{"formula": "BaV3O8", "sg": "P21/m", "case": "at 300 K", "xc": "r2SCAN+U", "frequency at 50% cumulative lattice thermal conductivity for 100 nm grains [cm⁻¹]": 128, "frequency at 90% cumulative lattice thermal conductivity for 100 nm grains [cm⁻¹]": 379}
{"formula": "Cu6TaNbSe8", "sg": "F-43m", "case": "at 600 K", "xc": "r²SCAN", "frequency at 50% cumulative lattice thermal conductivity for 100 nm grains [cm⁻¹]": 37, "frequency at 90% cumulative lattice thermal conductivity for 100 nm grains [cm⁻¹]": 68}
{"formula": "Cu2PdO4", "sg": "P-1", "case": "T/K = 300", "xc": "r²SCAN", "frequency at 50% cumulative lattice thermal conductivity for 100 nm grains [cm⁻¹]": 104, "frequency at 90% cumulative lattice thermal conductivity for 100 nm grains [cm⁻¹]": 225}
{"formula": "Ba2PbO3", "sg": "P-1", "case": "T/K = 300", "xc": "r²SCAN", "frequency at 50% cumulative lattice thermal conductivity for 100 nm grains [cm⁻¹]": 37, "frequency at 90% cumulative lattice thermal conductivity for 100 nm grains [cm⁻¹]": 170}
{"formula": "Sr2ZnAsP", "sg": "Cmc2_1", "case": "T/K = 600", "xc": "r2SCAN+rVV10", "frequency at 50% cumulative lattice thermal conductivity for 100 nm grains [cm⁻¹]": 49, "frequency at 90% cumulative lattice thermal conductivity for 100 nm grains [cm⁻¹]": 139}
{"formula": "Tl2Nb6VCl18", "sg": "R-3", "case": "at 600 K", "xc": "r2SCAN+U", "frequency at 50% cumulative lattice thermal conductivity for 100 nm grains [cm⁻¹]": 68, "frequency at 90% cumulative lattice thermal conductivity for 100 nm grains [cm⁻¹]": 230}
{"formula": "As2O5", "sg": "P4_12_12", "case": "T/K = 300", "xc": "r²SCAN", "frequency at 50% cumulative lattice thermal conductivity for 100 nm grains [cm⁻¹]": 96, "frequency at 90% cumulative lattice thermal conductivity for 100 nm grains [cm⁻¹]": 229}
{"formula": "Zn2Sn2Sb3As", "sg": "C2", "case": "T/K = 600", "xc": "r2SCAN+rVV10", "frequency at 50% cumulative lattice thermal conductivity for 100 nm grains [cm⁻¹]": 44, "frequency at 90% cumulative lattice thermal conductivity for 100 nm grains [cm⁻¹]": 95}